Computed values

We ran DFT (r2SCAN) on Lu2CoAl3 (P6_3/mmc) and found that its largest atomic magnetic moment is 1.11 μ_B, its magnetic polarization J is 0.00 T, its absolute spin polarisation at the Fermi level is 0.00 % and its energy change from FM to the most stable non-FM ordering is -21 meV per magnetic atom.

We ran DFT (r2SCAN) on Ca8Pt2Ag (Cm) and found that its DOS at the Fermi level is 0.72 per eV per atom.